Ga2AlAs3 (space group P3m1) by DFT (LDA) => unit-cell volume 133.5 Å³, number of atoms in the cell 6, volume per atom 22.24 Å³
BaCaAl (space group I4mm) by DFT-r2SCAN => cell volume V 226.7 Å³, number of formula units Z 2
BiSi3 (space group Im-3m) by DFT-PBEsol => unit cell volume (Z = 2) 163.4 Å³
ZnCo2Y3 (space group P4/mmm) by DFT-r2SCAN => unit cell volume (6 atoms) 124.0 Å³
Zn4Se3Te (space group Pmm2) by DFT (LDA) => volume of the conventional unit cell 176.1 Å³, number of formula units Z 1, volume per atom 22.01 Å³
chalcopyrite LiGaTe2 (space group I-42d) by DFT-r2SCAN => unit-cell volume 480.6 Å³, number of formula units Z 4
CrP4 (chromium tetraphosphide) (space group C2/c) by rVV10 => volume of the conventional unit cell 312.0 Å³, number of atoms in the cell 20, volume per atom 15.60 Å³
RhCu5Al6 (space group Cmmm) by DFT-PBEsol => cell volume V 309.9 Å³, number of formula units Z 2
LiBiC2O6 (space group P21/m) by DFT-r2SCAN => conventional cell volume 225.0 Å³, number of formula units Z 2
CeAs5 (space group P21/m) by DFT-r2SCAN => volume of the conventional unit cell 290.4 Å³, number of atoms in the cell 12
Ga2Au (space group P-3m1) by AM05 => cell volume V 51.16 Å³, number of atoms in the cell 3
rhombohedral perovskite cesium germanium iodide by HSEsol => volume of the unit cell (hexagonal axes) 623.1 Å³, number of formula units Z 3
monoclinic ScOF (space group P21/c) by rev-vdW-DF2 => volume of the conventional unit cell (12 atoms) 138.2 Å³, volume per atom 11.52 Å³
Be5Ni3Co (space group P3m1) by DFT-r2SCAN => unit cell volume 77.22 Å³, number of formula units Z 1, volume per atom 8.580 Å³
SrMnRuP2 (space group I-4m2) by DFT-PBEsol (remark: not the ground state) => cell volume V 170.5 Å³, number of formula units Z 2
Ba(N3)2 (barium azide) (space group I422) by DFT-r2SCAN => volume of the unit cell 240.2 Å³, number of formula units Z 2
Bi6Se4S2Te3 (space group P-1) by PET-OMat-S+D3(BJ) (machine-learned potential) => volume of the conventional unit cell 440.3 Å³, number of atoms in the cell 15
antifluorite lithium sulfide by HSE06+D3 => unit cell volume (Z = 4) 168.8 Å³, volume per atom 14.07 Å³
NbS2 (space group Cm) by rev-vdW-DF2 => unit cell volume 116.6 Å³, number of atoms in the cell 6, volume per atom 19.43 Å³
Ba3Ru2P4 (space group C2/c) by DFT-r2SCAN => unit cell volume (Z = 8) 1890 Å³
KAlSe2 (space group C2) by DFT-PBEsol => cell volume V 536.2 Å³, number of atoms in the cell 16
SnZnZr6 (space group Pm-3) by PET-OMat-S (machine-learned potential) => unit cell volume (8 atoms) 172.9 Å³
FeTi3TaO10 (space group Fdd2) by r2SCAN+U => unit cell volume 1420 Å³, number of formula units Z 8
Pt3SnS4 (space group Pmmm) by DFT-PBE => volume of the conventional unit cell (8 atoms) 170.1 Å³, volume per atom 21.27 Å³